First-principles data

Crystal	Symmetry	Method	Result
In2MgCu2Se5	No. 8	MACE-MPA-0+D3(BJ) (machine-learned potential)	unit-cell volume (Z = 2) 493.3 Å³; volume per atom 24.66 Å³
C14H14O4	No. 4	r2SCAN+rVV10	unit-cell volume (64 atoms) 552.3 Å³
Hg2Be2STe3	No. 25	DFT (PBEsol)	unit-cell volume 203.8 Å³; number of formula units Z 1
In2YKCl6	No. 146	HSE06 hybrid DFT	unit-cell volume (hexagonal axes) 1028 Å³; number of atoms in the cell 30
Sn2Zr	No. 70	HSE06 hybrid DFT	unit-cell volume 540.8 Å³; number of atoms in the cell 24
SnPdAuGa	No. 156	DFT (PBEsol)	unit-cell volume (Z = 1) 76.81 Å³
Ru3RhAl4	Fmmm	BEEF-vdW	unit-cell volume 435.1 Å³; number of formula units Z 4; volume per atom 13.60 Å³
Cd4CsAs3	No. 123	HSE06 hybrid DFT	unit-cell volume (8 atoms) 227.4 Å³
Be3Cd3SSe5	No. 156	PET-OMAD-S (machine-learned potential)	unit-cell volume (Z = 1) 260.3 Å³
Cu2NaKRb2P2	No. 6	PET-OMat-S (machine-learned potential)	unit-cell volume 218.0 Å³; number of formula units Z 1; volume per atom 27.25 Å³
N2H8NbCl6	No. 225	r2SCAN+rVV10	unit-cell volume 958.1 Å³; number of formula units Z 4; volume per atom 14.09 Å³
PrPdGeSi	Cmcm	r2SCAN meta-GGA	unit-cell volume 319.7 Å³; number of formula units Z 4; volume per atom 19.98 Å³
Ga2InBAs4	No. 115	DFT (PBEsol)	unit-cell volume (8 atoms) 171.5 Å³
wurtzite aluminum arsenide	No. 186	DFT (PBE)	unit-cell volume 94.35 Å³; number of formula units Z 2
BaTa2O6	C2/m	r2SCANh	unit-cell volume 280.8 Å³; number of formula units Z 2
Sn2GePb5	No. 25	DFT (PBE)	unit-cell volume (8 atoms) 310.6 Å³